DFT results

Pt3Cu2 (space group C2/m); HSE06 hybrid DFT; conventional cell volume 140.4 Å³; number of atoms in the cell 10
Cr2TaWO8 (space group Cmmm); r2SCAN meta-GGA; unit cell volume (24 atoms) 256.8 Å³